With r2SCAN+rVV10, we obtain for TcH2Br6 (C2/c) a [10−1] hole mass of 12 mₑ, a m_h* along b of 23 mₑ and a hole effective mass at 25° from the normal to the ab plane of 31 mₑ.
Calculations on a neutral Ni vacancy in TaNi2Al3 (P4/mmm) (24-atom cell) with r2SCAN yield an average nearest-neighbor outward relaxation at the defect site of -0.057 angstrom and a maximum host-atom displacement of 0.061 angstrom.
Calculations on Ca₉La₂O₉ (I4/mmm) with r2SCAN yield an atomic volume of 16 Å^3/atom.
Calculations on PdIn₃ (Cmcm) with PET-OMat-S (machine-learned potential) (remark: without LO-TO splitting) yield a highest optical phonon frequency at Γ of 187 cm^-1.
With r2SCAN+rVV10, we obtain for C₁₆H₂₄N₆O₈ (P-1) a bulk modulus B of 30 GPa.
Calculations on the (10-11) surface plane of delta′-niobium nitride with r2SCAN yield a surface energy σ of 2.4 J m-2.
Calculations on Nb substituting for Zr in ZrAgCu (P-6m2) (1 in 12) with HSE06 (remark: doubtful) yield a substitutional energy of 0.5 eV.
With PET-OMat-S (machine-learned potential), we obtain for BaAu2SnTe4 (I222) a lowest zone-center optical phonon frequency (negative if imaginary) of 21.04 cm^-1.